Calculations on the V_B defect in PrBO3 (space group Pnma, No. 62) with HSE06 hybrid DFT (remark: 4f levels left out) yield a transition level above valence band (+2/+1) of 0.82 eV, a transition level below conduction band (+2/+1) of 5.52 eV, a transition level above valence band (+1/-1) of 2.30 eV, a transition level below conduction band (+1/-1) of 4.04 eV, a transition level above valence band (-1/-3) of 2.84 eV and a transition level below conduction band (-1/-3) of 3.51 eV. Calculations on the Zn_Ga defect in Ga3O3(PO4) (space group R3m, No. 160) with HSE06 hybrid DFT (remark: further charges may be stable) yield a transition level above valence band (0/-1) of 1.19 eV and a transition level below conduction band (0/-1) of 4.24 eV. Calculations on S on O's site in bixbyite In2O3 (space group Ia-3) with DD-RSH-CAM (remark: further charges may be stable) yield a transition level above valence band (+4/+2) of 2.05 eV, a transition level below conduction band (+4/+2) of 1.65 eV, a transition level above valence band (+2/0) of 2.39 eV and a transition level below conduction band (+2/0) of 1.31 eV. With r2SCAN meta-GGA, we obtain for the (Si_Ge–V_O) defect complex in alpha-quartz GeO2 (remark: Si_Ge–v_O(+2) may not be converged) a transition level above valence band (+2/0) of 2.09 eV.